RhNiP in P4/nmm was studied in PBEsol+DMFT, where its electronic specific-heat coefficient γ equals 0.999 mJ/(mol K²).

Within harmonic phonons (r2SCAN+U, with PBEsol+U's Born charges), Ca<sub>4</sub>Cu<sub>5</sub>O<sub>10</sub> in Cmme is found to have a r2SCAN+U vibrational entropy S<sub>vib</sub> at 298 K of 390 J/(mol K), a phonon heat capacity at 298 K in the harmonic approximation (r2SCAN+U) of 376 J/(mol K), a lowest phonon frequency at cell-doubling wave vectors (r2SCAN+U, negative if imaginary) of 21 cm-1, an upper limit over lower limit of the lowest-frequency gap in the r2SCAN+U phonon spectrum (set to 1 without a gap) of 1.03, a highest Γ-point phonon frequency without LO-TO splitting (r2SCAN+U) of 657 cm-1 and a largest imaginary phonon frequency (r2SCAN+U, reported as negative, 0 if none) of 0 cm-1.